Calculated properties

| Crystal | Space group | Theory | Remark | Result | experiment |
|---|---|---|---|---|---|
| ErAG (erbium aluminum garnet) | - | hybrid DFT (HSE06) | 4f levels left out | theoretical energy band gap 6.46 eV | - |
| tetragonal CsFeO$_2$ | P4$_2$/mnm | r2SCAN+U | - | average volume per atom 22.3 A^3/atom | - |
| monoclinic PbSiGe$_4$ | Cc | DFT (LDA) | - | density of states within about 0.4 eV of the Fermi energy 0.076 states/eV per atom | - |
| triclinic C$_7$H$_{10}$Al$_3$FNO$_{12}$P$_3$ | P$\bar{1}$ | r2SCAN+rVV10 | - | elastic constant C$_{11}$ 74.8 GPa; elastic constant C$_{12}$ 35.9 GPa; elastic constant C$_{13}$ 38.3 GPa; elastic constant C$_{22}$ 116 GPa; elastic constant C$_{23}$ 36.8 GPa; elastic constant C$_{33}$ 85.0 GPa | - |
| orthorhombic NiZn$_2$ | Cmcm | DFT (r2SCAN) | - | mean Bader charge on nickel atoms -0.30 e; mean Bader charge on zinc atoms 0.15 e | - |
| Ti(10$\bar{1}$1)/α-In$_2$Se$_3$ monolayer (octahedral In down) | - | r2SCAN+rVV10 | the sheet didn't stay whole | unrelaxed work of separation W$_{sep}$ 6.04 J m-2; vertical separation d$_z$ at the interface 1.18 Å; WF of the contact 4.00 eV; E$_{vac}$(with sheet) − E$_{vac}$(without sheet) 0.320 eV | - |
| Mg2TiO4 | P4122 | r2SCANh | - | ΔH$_f$ -3.19 eV atom⁻¹ | Mg2TiO4 (Fd-3m): formation enthalpy -2163.3 kJ/mol (298 K) |
| interface between Ho and ZnS(110) | - | r2SCAN with HSE06 band edges | this method failed a lab check: a barrier's change between two contacts on one III–V crystal; this method failed a lab check: a barrier's change between two nitrides or other such compounds on Si or Ge; 4f levels left out | n-type Schottky barrier height 0.79 eV; p-type Schottky barrier height 2.57 eV | - |